[hybrid DFT (HSE06)] YIr₂GaSi(100) surface (P4/nmm), 8.1 Å film (remark: doubtful: it includes the strain energy of another functional's geometry): surface energy σ = 1.81 J/m^2
[DFT (r2SCAN)] Ba₂ThGeO₆(210) surface (Fm3̄m): surface energy σ = 1.01 J/m^2